CsHgSbCl<sub>6</sub> (P312) by r2SCAN+rVV10 → electric field gradient V<sub>zz</sub> at Cs -4.19 ×10²¹ V/m², quadrupole asymmetry parameter for cesium 0.00, magnitude of C<sub>Q</sub>(Cs) 0.348 MHz, highest zero-field quadrupole resonance frequency of the Cs nuclei 0.075 MHz, electric field gradient V<sub>zz</sub> at Sb -0.099 ×10²¹ V/m², quadrupole asymmetry parameter for antimony 0.00
Pd<sub>5</sub>Ge<sub>3</sub> (C2/c) by DFT (r2SCAN) → average volume per atom 15.5 Å^3/atom
YPdP (F-43m) by DFT-PBEsol → frequency of the lowest Γ-point optical mode (negative values denote imaginary frequencies) 179.7 cm⁻¹, optical birefringence (extraordinary minus ordinary) 0.000
Heusler ScPd<sub>2</sub>Al (Fm-3m) by DFT (r2SCAN) → density of states at the Fermi level 0.46 per eV per atom
shandite-type Ni<sub>3</sub>Tl<sub>2</sub>S<sub>2</sub> (10-11), half a layer of NiTl termination above S by DFT (r2SCAN) → direction-averaged surface stress (tensile positive) 0.1 N/m
Sr2WO5 (C2/c), electrons by HSE06 + SOC → maximum PF/τ at room temperature 8.6 ×10¹⁰ W/(m K² s), maximum PF/τ at 600 K 21 ×10¹⁰ W/(m K² s), maximum PF/τ at 900 K 33 ×10¹⁰ W/(m K² s)
CsO<sub>2</sub> (C2/m) by DFT (r2SCAN) → site-projected magnetic moment of O 0.32 μ_B
HoMn<sub>6</sub>Sn<sub>6</sub> (P6/mmm) by DFT (r2SCAN) → 1D u<sub>rms</sub>(Ho) at 298 K 0.093 Å, 1D u<sub>rms</sub>(Mn) at 298 K 0.085 Å, 1D u<sub>rms</sub>(Sn) at 298 K 0.087 Å